Simulation summary

DFT-r2SCAN predicts that Cr$_8$Nb$_3$W in P3m1 has a shortest Cr–Cr distance of 2.38 angstrom, a shortest Nb–Cr bond length of 2.79 angstrom and a shortest W–Cr bond length of 2.79 angstrom.

DFT-r2SCAN gives La2CoRu3Ga4 in P-4m2 a shortest Co–Ga bond length of 2.44 angstrom, a shortest Ru–Ga bond length of 2.44 angstrom and a shortest La–Ru bond length of 3.20 angstrom.

r2SCAN+rVV10 predicts that AlS in C2/m has a shortest Al–S bond length of 2.29 angstrom.

DFT-r2SCAN predicts that CaCo$_4$LaSi$_2$ in P$\bar{6}$m2 has a shortest Co–Si bond length of 2.34 angstrom, a shortest Ca–Co bond length of 2.74 angstrom and a shortest La–Co bond length of 2.85 angstrom.

r2SCAN+rVV10 predicts that HKS$_4$ in P$\bar{1}$ has a shortest H–S bond length of 1.37 angstrom, a shortest S–S distance of 2.02 angstrom and a shortest K–S bond length of 3.19 angstrom.

r2SCAN+U gives Cl$_4$FNp$_2$O$_2$ in C2/m a shortest Np–O bond length of 1.88 angstrom, a shortest Np–F bond length of 2.21 angstrom and a shortest Np–Cl bond length of 2.69 angstrom.

DFT-r2SCAN gives Ge$_7$Si$_9$ in P1 a shortest Si–Si distance of 2.35 angstrom and a shortest Ge–Si bond length of 2.39 angstrom.

DFT-r2SCAN gives La$_3$Rh$_4$Sn$_2$ in C2/m a shortest Rh–Sn bond length of 2.67 angstrom and a shortest La–Rh bond length of 2.90 angstrom.

DFT-r2SCAN gives Bi$_3$CaO$_{13}$P$_3$ in P2$_1$/m a shortest P–O bond length of 1.50 angstrom, a shortest Bi–O bond length of 2.09 angstrom and a shortest Ca–O bond length of 2.28 angstrom.

DFT-r2SCAN gives BiK$_2$O$_6$Pu in Fm$\bar{3}$m a shortest Pu–O bond length of 2.01 angstrom, a shortest Bi–O bond length of 2.29 angstrom and a shortest K–O bond length of 3.05 angstrom.

r2SCAN+rVV10 gives In$_2$Se$_5$Zn$_2$ in R3m a shortest Zn–Se bond length of 2.35 angstrom and a shortest In–Se bond length of 2.60 angstrom.

r2SCAN+rVV10 gives Cs$_3$O$_2$S$_2$V in Imm2 a shortest V–O bond length of 1.67 angstrom, a shortest V–S bond length of 2.20 angstrom, a shortest Cs–O bond length of 2.85 angstrom and a shortest Cs–S bond length of 3.30 angstrom.

DFT-r2SCAN gives LiCu2BP2O8(OH)2 in C2/c a shortest H–O bond length of 0.97 angstrom, a shortest B–O bond length of 1.47 angstrom, a shortest P–O bond length of 1.53 angstrom, a shortest Cu–O bond length of 1.94 angstrom and a shortest Li–O bond length of 2.06 angstrom.

DFT-r2SCAN predicts that O$_8$P$_2$SiSn in C2/m has a shortest P–O bond length of 1.51 angstrom, a shortest Si–O bond length of 1.72 angstrom and a shortest Sn–O bond length of 2.54 angstrom.

DFT-r2SCAN predicts that Ca2La3Ge3 in P63/mcm has a shortest La–Ge bond length of 3.04 angstrom and a shortest Ca–Ge bond length of 3.28 angstrom.

DFT-r2SCAN predicts that Ba$_2$Cu$_2$O$_5$ in Pna2$_1$ has a shortest Cu–O bond length of 1.81 angstrom and a shortest Ba–O bond length of 2.57 angstrom.

DFT-r2SCAN gives MgNbRu2 in Fm-3m a shortest Mg–Ru bond length of 2.70 angstrom and a shortest Nb–Ru bond length of 2.70 angstrom.

r2SCAN+rVV10 predicts that Ba4SbP in C2/c has a shortest Ba–P bond length of 3.27 angstrom and a shortest Ba–Sb bond length of 3.56 angstrom.

r2SCAN+rVV10 gives LuGaSe2 in R-3m a shortest Lu–Se bond length of 2.81 angstrom and a shortest Ga–Se bond length of 3.06 angstrom.

DFT-r2SCAN gives AlNbO$_5$Sr in C2/c a shortest Al–O bond length of 1.77 angstrom, a shortest Nb–O bond length of 1.95 angstrom and a shortest Sr–O bond length of 2.44 angstrom.

DFT-r2SCAN gives Sb$_2$ZnZr$_6$ in P$\bar{6}$2m a shortest Zr–Zn bond length of 2.69 angstrom and a shortest Zr–Sb bond length of 2.97 angstrom.

r2SCAN+rVV10 predicts that ClI$_5$Rb$_6$ in C2/m has a shortest Rb–Cl bond length of 3.39 angstrom and a shortest Rb–I bond length of 3.59 angstrom.

r2SCAN+rVV10 predicts that BiK in P2$_1$/c has a shortest Bi–Bi distance of 3.03 angstrom and a shortest K–Bi bond length of 3.57 angstrom.

DFT-r2SCAN gives Al$_4$CN$_3$V$_8$ in P$\bar{3}$m1 a shortest V–C bond length of 2.00 angstrom, a shortest V–N bond length of 2.00 angstrom and a shortest V–Al bond length of 2.71 angstrom.

r2SCAN+rVV10 predicts that KMnNpSe3 in P21/m has a shortest Mn–Se bond length of 2.46 angstrom, a shortest Np–Se bond length of 2.89 angstrom and a shortest K–Se bond length of 3.31 angstrom.

DFT-r2SCAN predicts that Sr2Ca3Zn4 in P21/c has a shortest Zn–Zn distance of 2.55 angstrom, a shortest Ca–Zn bond length of 3.11 angstrom and a shortest Sr–Zn bond length of 3.34 angstrom.

r2SCAN+rVV10 gives La3BSe6 in Cmc21 a shortest B–Se bond length of 2.09 angstrom and a shortest La–Se bond length of 2.88 angstrom.

DFT-r2SCAN gives Cu$_3$Pd$_5$ in Fmmm a shortest Pd–Cu bond length of 2.66 angstrom, a shortest Pd–Pd distance of 2.66 angstrom and a shortest Cu–Cu distance of 2.69 angstrom.

r2SCAN+U gives WMoF6 in R-3 a shortest Mo–F bond length of 2.06 angstrom and a shortest W–F bond length of 2.07 angstrom.

DFT-r2SCAN gives Ga$_2$Ho$_3$Ni$_6$ in Im$\bar{3}$m a shortest Ni–Ga bond length of 2.44 angstrom and a shortest Ho–Ni bond length of 2.73 angstrom.

r2SCAN+rVV10 predicts that Sr3Ga2As4 in C2/m has a shortest Ga–As bond length of 2.39 angstrom and a shortest Sr–As bond length of 3.04 angstrom.

DFT-r2SCAN gives Pd4AuSe in C2/c a shortest Pd–Se bond length of 2.43 angstrom and a shortest Pd–Au bond length of 2.73 angstrom.